DFT results

LaGeS [P4/nmm]
functional: rev-vdW-DF2
unit-cell volume (Z = 2): 147.0 Å³

TaNi$_5$ [P$\bar{6}$2m]
functional: OFR2
volume of the unit cell (Z = 1): 68.47 Å³
volume per atom: 11.41 Å³

Cs$_2$AgAuTe$_2$ [P$\bar{6}$m2]
functional: LDA+SOC
volume of the unit cell (6 atoms): 203.9 Å³
volume per atom: 33.99 Å³

Pb$_2$CdS$_3$ [Immm]
functional: r²SCAN
unit cell volume: 294.3 Å³
number of formula units Z: 2

ordered Sn$_{0.125}$Si$_{0.375}$Ge$_{0.5}$ [P3m1]
functional: GGA-PBEsol
unit cell volume: 183.9 Å³
number of atoms in the cell: 8

CaMgBiI [R$\bar{3}$m]
functional: PET-OMat-S+D3(BJ) (machine-learned potential)
unit-cell volume (hexagonal axes, 24 atoms): 804.0 Å³

InScS$_3$ [P6$_3$/mmc]
functional: SevenNet-0 (machine-learned potential)
volume of the unit cell (10 atoms): 236.9 Å³

HfRu2NiSi4 [Pm]
functional: r²SCAN
volume of the unit cell: 114.7 Å³
number of atoms in the cell: 8

Cu$_8$O$_7$ [I$\bar{4}$m2]
functional: r²SCAN
volume of the conventional unit cell: 334.8 Å³
number of atoms in the cell: 30

Mg$_6$ZnAl [Pm$\bar{3}$]
functional: r²SCAN
conventional cell volume: 162.9 Å³
number of atoms in the cell: 8

Cs$_2$PdSe$_2$ [Immm]
functional: GGA-PBEsol
unit-cell volume: 312.5 Å³
number of atoms in the cell: 10

A15 Mo$_3$Pt
functional: EAM (force field)
volume of the unit cell (8 atoms): 128.3 Å³
volume per atom: 16.04 Å³

Ga$_2$Al$_2$Sn [P4/mbm]
functional: r²SCAN
unit cell volume: 191.1 Å³
number of formula units Z: 2

Cs2HgGeSe4 [I-42m]
functional: SCAN+rVV10
unit cell volume (Z = 2): 512.6 Å³

cubic BSb
functional: GGA-PBEsol
cell volume V: 142.5 Å³
number of atoms in the cell: 8
volume per atom: 17.81 Å³

ordered InP$_{0.2}$Sb$_{0.8}$ [R3m]
functional: MACE-MPA-0 (machine-learned potential)
cell volume (hexagonal axes, 30 atoms): 1021 Å³

MoPt$_3$ [Pmmm]
functional: GGA-PBEsol
volume of the conventional unit cell: 59.74 Å³
number of atoms in the cell: 4
volume per atom: 14.94 Å³

RbBa$_2$O$_6$At [R$\bar{3}$]
functional: r²SCAN
unit cell volume (hexagonal axes, Z = 3): 552.3 Å³

Ga$_6$AlBN$_4$As$_4$ [P1]
functional: PET-OMat-S+D3(BJ) (machine-learned potential)
unit cell volume: 249.7 Å³
number of atoms in the cell: 16

B$_6$P [R$\bar{3}$m]
functional: optB88-vdW
unit cell volume (hexagonal axes): 368.8 Å³
number of formula units Z: 6

CsLaCdSe3 [Cmcm]
functional: r²SCAN
unit cell volume (24 atoms): 830.1 Å³

Heusler FeCo$_2$In [Fm$\bar{3}$m]
functional: revPBE
unit cell volume: 217.5 Å³
number of atoms in the cell: 16

Y2ZrN2S2 [P2/c]
functional: r2SCAN+rVV10
volume of the unit cell: 507.6 Å³
number of formula units Z: 4

Ca$_2$Pt$_3$ZnGa$_4$ [P$\bar{4}$m2]
functional: r²SCAN
unit-cell volume (10 atoms): 187.3 Å³

In3NAsSb [Cm]
functional: PET-OMat-S (machine-learned potential)
unit cell volume (Z = 2): 313.0 Å³
volume per atom: 26.09 Å³

Gd3Ga5O12 [Ia-3d]
functional: GGA-PBEsol
cell volume: 1886 Å³
number of formula units Z: 8
volume per atom: 11.79 Å³

BaI$_4$ [P$\bar{1}$]
functional: r²SCAN
cell volume V (Z = 2): 480.9 Å³

In$_4$Al$_2$N$_3$Sb$_3$ [Cm]
functional: SevenNet-l3i5 (machine-learned potential)
unit cell volume: 519.9 Å³
number of formula units Z: 2
volume per atom: 21.66 Å³

Ca2FeCrO6 [P21/c]
functional: r²SCAN
conventional cell volume (20 atoms): 210.8 Å³
volume per atom: 10.54 Å³

CdSnSSe [R3m]
functional: PET-OMAD-S (machine-learned potential)
cell volume (hexagonal axes, Z = 3): 275.6 Å³

LaPa2O6 [Immm]
functional: HSE
unit-cell volume (18 atoms): 248.0 Å³

TiW$_2$ [P$\bar{3}$m1]
functional: r²SCAN
unit-cell volume: 47.79 Å³
number of atoms in the cell: 3